First-principles data

B32 lithium aluminide was studied in r2SCAN, where its N(EF) equals 0.16 per eV per atom.

The 189Os Mössbauer spectrum of F3 O2 Os1 in P2_1/c, no. 14 was studied in r2SCAN+rVV10, where its mean IS (rel. to Ir-189 source) equals -1.75 mm/s.

Within r2SCAN+rVV10, HgIn4P4S in R3m (at 600 K) is found to have a median heat-carrier MFP of 11 nm, a median speed of heat-carrying phonons of 1.9 km s⁻¹ and a thermal-conductivity-weighted median phonon lifetime of 6.2 ps.

Within r2SCAN, full-Heusler Fe2TiSi is found to have a hole Fröhlich coupling constant of 0.22 and a Fröhlich α for electrons of 0.42.